Calculated properties

With rVV10, we obtain for Pd2AgAs (space group Fm-3m) a conventional cell volume of 266.0 Å³ and a number of atoms in the cell of 16.